Computed values

crystal, space group, system, theory, Seebeck coefficient at 900 K (doping 1e+18 per cm³) [μV/K], Seebeck coefficient at 900 K (doping 1e+19 per cm³) [μV/K], Seebeck coefficient at 900 K (doping 1e+20 per cm³) [μV/K], Seebeck coefficient at 900 K (doping 1e+21 per cm³) [μV/K]
SrTeO4 (strontium tellurate), "Pbcn, no. 60", n-type carriers, HSE06 + spin-orbit coupling, -561, -364, -178, -51